Simulation summary

According to PBEsol, Ta3W3Al2 (space group R32) has a volume per atom of 16.1 Å³ per atom.
According to r²SCAN + SOC, monoclinic BaCO$_{3}$ has a spin splitting ΔE$_{VB}$ of 0.00 meV, a valence-band spin-splitting coefficient α of 0.00 eV Å, a spin splitting of the conduction band of 0.00 meV and a conduction-band spin-splitting coefficient α of 0.00 eV Å.
At the r2SCAN level, ZnSn$_{2}$ (space group Fm$\bar{3}$m, #225) shows an orientationally averaged unscreened plasma frequency of 7.343 eV and a direction-averaged ρλ of 11.15 10⁻¹⁶ Ω m².
According to LDA, MnCu4Cd5 (space group P4/mmm) has a DOS within ~0.2 eV of E$_{F}$ of 0.402 states/eV per atom and a maximum site-projected spin moment of 3.099 μB.
According to r2SCAN, Y$_{2}$MgZrO (space group P4/mmm, #123) has a real part of the dielectric function at 633 nm of 2.3 and an imaginary part of the dielectric function at 633 nm of 16.
At the HSE06 level, the N–C complex (N$_{\mathrm{O}}$–C$_{\mathrm{O}}$) in β-Ga$_{2}$O$_{3}$ (space group C2/m, #12) shows a metastable charge-state transition level (3+/2+) referenced to the VBM of 2.41 eV, a metastable charge-state transition level (3+/2+) under the CBM of 1.77 eV, a metastable charge-state transition level (2+/1+) referenced to the VBM of 2.42 eV, a metastable charge-state transition level (2+/1+) under the CBM of 1.77 eV, a metastable charge-state transition level (1+/0) referenced to the VBM of 2.86 eV and a metastable charge-state transition level (1+/0) under the CBM of 1.32 eV.
At the PBEsol level, InGa2Al3N6 (space group P3m1) shows a lowest zone-centre optic mode frequency (negative when imaginary) of 67.47 cm^-1, a lattice thermal conductivity at 300 K, averaged over x, y and z of 92.71 W m-1 K-1, a phonon thermal conductivity perpendicular to the c-axis at 300 K of 119.1 W m-1 K-1 and a mean phonon thermal conductivity κ$_{ph}$ at 300 K, excluding phonon-isotope scattering of 96.23 W m-1 K-1.
According to vdW-DF-C09, Re$_{3}$SnGe$_{2}$ (space group P6/mmm, #191) (remark: doubtful: it includes the strain energy of another functional's geometry) has a ΔH$_{f}$ of 0.46 eV/atom.
At the HSE06 level, La$_{6}$Sn$_{3}$O$_{2}$ (space group I4/mmm, #139) (remark: doubtful: it includes the strain energy of another functional's geometry) shows a ΔH$_{f}$ of -1.64 eV/atom.
At the r2SCAN level, the H–Li complex (H$_{\mathrm{i}}$–Li$_{\mathrm{Be}}$) in alpha-BeO shows a metastable charge-state transition level (0/1−) referenced to the VBM of 6.21 eV and a metastable charge-state transition level (1−/2−) referenced to the VBM of 4.75 eV.
According to r2SCAN, NbTc$_{2}$Sb (space group Fm$\bar{3}$m, #225) has a magnetization M of 0.00 μ_B/atom.
According to r2SCAN, LaPtAgAl5 (space group Imm2) has a DOS at the Fermi level of 0.29 per eV per atom.
At the r2SCAN level, a-Ga$_{2}$O$_{3}$-ZnO (molar ratio 53.8:46.2) (remark: a learned potential made the glass) shows an ε$_{s}$ of 11.820.
At the r2SCAN level, a Sc$_{3}$IrAg$_{2}$(010) slab (space group Cmmm, #65) (Sc$_{2}$IrAg-terminated, with Sc$_{2}$Ag$_{2}$ beneath) shows a Δz of surface Ir (positive away from the slab center) of -0.27 Å, a Δz of surface Ag (positive away from the slab center) of -0.14 Å and a Δz of surface Sc (positive away from the slab center) of 0.04 Å.
According to r²SCAN+U+rVV10, NiZrSnO$_{6}$ (space group P2$_{1}$2$_{1}$2$_{1}$, #19) has a crystallographic density D$_{x}$ of 6.13 g/cm^3 and a formation energy with respect to competing phases of 105 meV/atom.
At the PBEsol level, LiBSe2 (space group I-42d) (-1% uniaxial strain along [001]) shows an effective mass of electrons of 0.40 m0.